r2SCAN+rVV10 predicts that OsO₂F₃ in #7 has an incompressibility of 23 GPa.
r²SCAN predicts that Pd₅B in #8 has an incompressibility of 177 GPa.
r²SCAN predicts that Al₁₂GaMg₁₆ in #8 has an incompressibility of 55 GPa.
r²SCAN predicts that BaInF5 in Immm has an incompressibility of 57 GPa.